DFT results

With r2SCAN meta-GGA, we obtain for potassium zinc actinium fluoride (KZn2AcF8) [I-4] a nearest-neighbour bond length d(Zn–F) of 1.91 Å, a nearest-neighbour bond length d(Ac–F) of 2.50 Å and a nearest-neighbour bond length d(K–F) of 2.66 Å.
With r2SCAN+rVV10, we obtain for magnesium gallium telluride (MgGa2Te4) [I-4] a nearest-neighbour bond length d(Ga–Te) of 2.63 Å and a nearest-neighbour bond length d(Mg–Te) of 2.80 Å.
Calculations on intermetallic Ni2CuZn4 [I4/mmm] with r2SCAN meta-GGA yield a nearest-neighbour bond length d(Cu–Zn) of 2.46 Å and a nearest-neighbour bond length d(Ni–Zn) of 2.46 Å.
Calculations on BaBe(PO4)F [Cc] with r2SCAN meta-GGA yield a nearest-neighbour bond length d(P–O) of 1.52 Å, a nearest-neighbour bond length d(Be–F) of 1.56 Å and a nearest-neighbour bond length d(Ba–O) of 2.76 Å.